r2SCAN gives BaNi4S4 (Cmmm, orthorhombic) a volume of the unit cell of 353.0 Å³ and a number of atoms in the cell of 18.